First-principles data

When Ga2MgN4Sn [I-42m, tetragonal] is calculated with PET-OMAD-S+D3(BJ) (machine-learned potential), the lowest ω_opt(Γ) (< 0 if imaginary) is 166.3 cm-1. When CuGeNbSi [P4/nmm, tetragonal] is calculated with r2SCAN, the electric field gradient V_zz at Si is 3.48 ×10²¹ V/m² and the EFG asymmetry parameter η at the Si site is 0.00. We ran LDA on CsH6IrPb [P3m1, trigonal] and found that its m_e* is 1.03 m₀. We ran GFN1-xTB (tight binding) on fcc Ir (+3% shear deformation between [110] and [001]) and found that its strain energy per atom is 5.667 meV per atom and its σ_shear is 3.575 GPa. When AgIn3P2Se2 [P-4m2, tetragonal] is calculated with r²SCAN+rVV10, the maximum phonon frequency is 345 cm-1, the highest Γ-point LO phonon wavenumber is 335 cm-1, the mean vibrational frequency is 165 cm-1, the Debye temperature from the first moment of the phonon density of states is 316 K, the maximum phonon gap is 88 cm-1 and the zero-point vibrational energy is 30.7 meV per atom. We ran r²SCAN+rVV10 on In2S5Sn [Cm, monoclinic] and found that its crystal density is 4.54 g/cm3, its cohesive energy of the solid is 3.67 eV/atom and its DOS at the Fermi level is 0.07 per eV per atom. When Cs2CdCr4O14·2H2O [P-1, triclinic] is calculated with r2SCAN, the ε_∞ is 2.92, the ionic permittivity is 3.21, the refractive index (RI) is 1.71, the refractive index anisotropy (Δn) is 0.103, the normal-incidence reflectivity from ε_∞ is 0.068 and the electronic polarizability is 39.4 Å³ per formula unit. We ran HSE06 + spin-orbit coupling on the Zn0.375Cd0.625S0.6875Te0.3125–Zn0.125Cd0.875S0.625Se0.375 heterointerface, (110) orientation, at the in-plane lattice constant of InP and found that its conduction band offset E_c(Zn0.125Cd0.875S0.625Se0.375) − E_c(Zn0.375Cd0.625S0.6875Te0.3125) is -0.237 eV, its valence band offset E_v(Zn0.375Cd0.625S0.6875Te0.3125) − E_v(Zn0.125Cd0.875S0.625Se0.375) is 0.567 eV, its calculated bandgap of Zn0.375Cd0.625S0.6875Te0.3125 is 1.497 eV and its calculated bandgap of Zn0.125Cd0.875S0.625Se0.375 is 1.827 eV. We ran r2SCAN on Ni9V2Zn [P4/mmm, tetragonal] and found that its Fermi-level DOS projected onto V 3d orbitals (per eV per V atom) is 0.57, its Fermi-level DOS projected onto Ni 3d orbitals (per eV per Ni atom) is 0.12 and its Fermi-level DOS projected onto Zn 3d orbitals (per eV per Zn atom) is 0.001. We ran r²SCAN + spin-orbit coupling on Au6CrCu [P4/mmm, tetragonal] and found that its local orbital moment on Cu for spin quantisation along the c axis is 0.003 μ_B and its copper orbital moment m_orb for S ∥ a is 0.005 μ_B. We ran r²SCAN and r²SCAN+rVV10 on Ge3Se4Sn [Pm, monoclinic] and found that its maximum polar LO phonon wavenumber is 232 cm-1. We ran r²SCAN+U on NpO6SrZr [P-31c, trigonal] and found that its Np spin moment magnitude (with SOC) is 0.96 μ_B and its total spin moment M_spin with spin–orbit coupling (SOC) is 0.94 μB per formula unit. When Co2GeMn [Fm-3m, cubic] is calculated with r2SCAN, the orientation-averaged linear CTE (100 K) is 5.0 ×10⁻⁶ K⁻¹, the orientation-averaged linear CTE (200 K) is 8.7 ×10⁻⁶ K⁻¹, the orientation-averaged linear CTE (300 K) is 9.8 ×10⁻⁶ K⁻¹, the orientation-averaged linear CTE (400 K) is 10.3 ×10⁻⁶ K⁻¹, the orientation-averaged linear CTE (500 K) is 10.5 ×10⁻⁶ K⁻¹ and the orientation-averaged linear CTE (700 K) is 10.8 ×10⁻⁶ K⁻¹. We ran Stillinger-Weber (force field) on 8H-SZn (+0.8% equibiaxial strain in (11-20)) and found that its strain energy per atom is 0.768 meV per atom and its direction-averaged in-plane stress σ_ip (positive for tension) is 0.776 GPa. When BCaNi3 [P4mm, tetragonal] is calculated with HSE06, the lowest ω_opt(Γ) (< 0 if imaginary) is 159.9 cm-1. When CoLa4LiO8 [Cmmm, orthorhombic] is calculated with r²SCAN+U, the E_form is -3.18 eV/atom. We ran r²SCAN with HSE06 band edges on a V_H center in β-BH4Na [P42/nmc, tetragonal] and found that its zero-phonon line energy E_ZPL for capture of a hole by the defect with charge 0 is 4.01 eV, its relaxation energy for hole capture in charge state 0 is 2.04 eV, its mean phonon energy ħω for hole capture at q = 0 is 57 meV, its lower-bound Huang-Rhys factor for capture of a hole by the defect with charge 0 is 36.0, its classical barrier height E_b for nonradiative h⁺ capture at q = 0 is 0.48 eV and its emission maximum assuming radiative hole capture by a center of charge 0 is 1.98 eV. We ran r2SCAN on PPbPd5 [P4/mmm, tetragonal] and found that its resistivity–mean free path product along the worst axis is 16.2 ×10⁻¹⁶ Ω m². When C11H11CdN3O8 [P-1, triclinic] is calculated with r²SCAN+rVV10, the VB1–VB2 splitting is 0.03 eV. We ran r2SCAN on Al3CuPd4(110) [P4/mmm, tetragonal] (thickness t = 6.4 Å) and found that its work function is 4.82 eV. We ran r2SCAN on tetragonal Fe2B [I4/mcm] and found that its electric field gradient V_zz at Fe is 2.59 ×10²¹ V/m², its EFG asymmetry parameter η at the Fe site is 0.07, its electric field gradient V_zz at B is 0.92 ×10²¹ V/m², its EFG asymmetry parameter η at the B site is 0.00, its absolute value of the nuclear quadrupole coupling constant of boron is 0.903 MHz and its highest zero-field quadrupole resonance frequency of the B nuclei is 0.451 MHz. We ran HSE06 on GaNb2Sb2Sn [P-4m2, tetragonal] and found that its calculated energy gap is 0.00 eV. When CaEu2O6Re [P21/c, monoclinic] is calculated with r2SCAN, the Fermi-level density of states is 0.60 per eV per atom. When F3RbTa [Pm-3m, cubic] (-2.25% equibiaxial strain in (001)) is calculated with LDA, the average DOS within approximately ±0.2 eV of the Fermi level is 1.016 states/eV per atom and the direction-averaged in-plane stress σ_ip (positive for tension) is -4.400 GPa.